Within r2SCAN+rVV10, monoclinic La6SiSb2S3 (C2/m, #12) is found to have an imaginary dielectric function ε2 (interband only) at 3 eV of 7.9 and an imaginary dielectric function ε2 (interband only) at 5 eV of 7.0.
tetragonal Ti2Ir2Cu2GaAl (P-4m2, #115) was studied in DFT (r2SCAN), where its imaginary dielectric function ε2 (interband only) at 3 eV equals 15 and its imaginary dielectric function ε2 (interband only) at 5 eV equals 10.
tetragonal CaPd2Al2 (P4/nmm, #129) was studied in DFT (r2SCAN), where its imaginary dielectric function ε2 (interband only) at 3 eV equals 3.9 and its imaginary dielectric function ε2 (interband only) at 5 eV equals 5.2.
Within DFT (r2SCAN), tetragonal LaAg2GaSn (P4/nmm, #129) is found to have an imaginary dielectric function ε2 (interband only) at 0.5 eV of 71, an imaginary dielectric function ε2 (interband only) at 0.75 eV of 32, an imaginary dielectric function ε2 (interband only) at 1 eV of 22, an imaginary dielectric function ε2 (interband only) at 1.25 eV of 19, an imaginary dielectric function ε2 (interband only) at 1.5 eV of 17 and an imaginary dielectric function ε2 (interband only) at 2 eV of 15.